Computed values

| Compound | Space group | Method | Remark | Result |
|---|---|---|---|---|
| Nd2HoIn3Te6 | C2/m | r²SCAN+rVV10 | 4f levels left out | E_above_hull 38 meV/atom; density of states at the Fermi level 0.02 per eV per atom; γ_band 0.6 mJ/(mol K²); volumetric mass density 6.33 g cm⁻³; formation enthalpy with spin-orbit coupling -1.129 eV per atom |
| Ba3Ca2Sb4 | C2/m | r²SCAN+rVV10 | - | E_above_hull 69 meV/atom; E_coh 3.69 eV per atom; density of states at the Fermi level 0.06 per eV per atom; γ_band 1.26 mJ/(mol K²); volumetric mass density 4.72 g cm⁻³; formation enthalpy with spin-orbit coupling -1.217 eV per atom |
| YMg4Cu | Pmma | r2SCAN | - | E_above_hull 19 meV/atom; E_coh 2.58 eV per atom; density of states at the Fermi level 0.49 per eV per atom; γ_band 7.02 mJ/(mol K²); volumetric mass density 3.15 g cm⁻³ |
| PbLaFe2O6 | Imm2 | r²SCAN+U | - | E_above_hull 83 meV/atom; density of states at the Fermi level 0.11 per eV per atom; γ_band 2.6 mJ/(mol K²); volumetric mass density 7.70 g cm⁻³; formation enthalpy with spin-orbit coupling -2.035 eV per atom |
| SrCa3Ag4 | P4/mmm | r2SCAN | - | E_above_hull 45 meV/atom; E_coh 2.70 eV per atom; density of states at the Fermi level 0.78 per eV per atom; γ_band 14.72 mJ/(mol K²); volumetric mass density 5.07 g cm⁻³ |
| ScNbSi | P4/nmm | r2SCAN | - | E_above_hull 0.0 meV/atom; E_coh 5.74 eV per atom; density of states at the Fermi level 0.47 per eV per atom; γ_band 3.36 mJ/(mol K²); volumetric mass density 4.93 g cm⁻³ |
| ScZn | Pnma | r2SCAN | - | E_above_hull 45 meV/atom; E_coh 3.11 eV per atom; density of states at the Fermi level 0.78 per eV per atom; γ_band 3.70 mJ/(mol K²); volumetric mass density 4.99 g cm⁻³ |
| ZrTa2B6 | P6/mmm | r2SCAN | - | E_above_hull 38 meV/atom; E_coh 7.34 eV per atom; density of states at the Fermi level 0.24 per eV per atom; γ_band 5.04 mJ/(mol K²); volumetric mass density 10.11 g cm⁻³; formation enthalpy with spin-orbit coupling -0.808 eV per atom |